Calculated properties

Crystal	Space group	System	Theory	Remark	Defect formation energy at mid-gap [eV]
GaIn7P8	F-43m, no. 216	Mg_{Ga} defect, under the most favorable growth conditions for the defect	r²SCAN+rVV10 with HSE06 band edges	-	0.15
Ga3AlO6	R-3	O vacancy, site 18f at 0.01 0.7 0.12, in the growth that favours it most	r²SCAN with HSE06 band edges	further charges may be stable	0.99